Calculated properties

At the DFT-PBEsol level, B20 MnSi [P2_13, No. 198] shows a conventional cell volume (Z = 4) of 89.33 Å³.
At the optB88-vdW level, TiV4W [F-43m] shows a conventional cell volume (Z = 4) of 344.4 Å³.
According to DFT-r2SCAN, MgIr2Si [P4/mmm, No. 123] has a conventional cell volume of 55.92 Å³ and a number of atoms in the cell of 4.
According to PET-OMat-S (machine-learned potential), rhombohedral perovskite KNbO3 has a conventional cell volume (hexagonal axes, 15 atoms) of 205.5 Å³ and a volume per atom of 13.70 Å³.
At the DFT-r2SCAN level, FeRhAl2 [P4/mmm, No. 123] shows a conventional cell volume of 51.52 Å³ and a number of formula units Z of 1.
According to rVV10, HfPtS4 [P-3m1] has a conventional cell volume (Z = 1) of 126.6 Å³.
At the DFT-r2SCAN level, ScZrPS [P4/mmm] shows a conventional cell volume (4 atoms) of 72.64 Å³.
At the PBEsol+D4+SOC level, Cd3STe2 [Imm2] shows a conventional cell volume (Z = 2) of 360.0 Å³ and a volume per atom of 30.00 Å³.
According to MEAM (force field), MnFe6Ni7 [P4/mmm, No. 123] has a conventional cell volume of 161.5 Å³ and a number of atoms in the cell of 14.
According to PET-MAD-S 1.6 (machine-learned potential), ZrWO5 [I4mm] has a conventional cell volume of 271.2 Å³ and a number of atoms in the cell of 14.
According to DFT-r2SCAN, ordered Ga0.5Al0.5As [P3m1, No. 156] has a conventional cell volume of 91.37 Å³, a number of atoms in the cell of 4 and a volume per atom of 22.84 Å³.
At the rigid-ion Morse (force field) level, CaSrSn2O6 [P4/mmm, No. 123] shows a conventional cell volume (10 atoms) of 132.0 Å³ and a volume per atom of 13.20 Å³.
At the DFT-r2SCAN level, monoclinic RbH2PO4 [P2_1/c, No. 14] shows a conventional cell volume of 425.9 Å³ and a number of atoms in the cell of 32.
According to DFT-r2SCAN, Fe2Mn3Pt2Ni [Pmm2] has a conventional cell volume (Z = 1) of 109.1 Å³.
At the rMS-RPBEl level, BaZnS2 [R-3m, No. 166] shows a conventional cell volume (hexagonal axes) of 463.4 Å³, a number of atoms in the cell of 12 and a volume per atom of 38.62 Å³.
According to GFN1-xTB (tight binding), ordered W0.5Mo0.5S2 [P-6m2, No. 187] (remark: doubtful: it relaxed to a cell whose proportions differ from the given one's by over 8%) has a conventional cell volume (6 atoms) of 103.8 Å³ and a volume per atom of 17.30 Å³.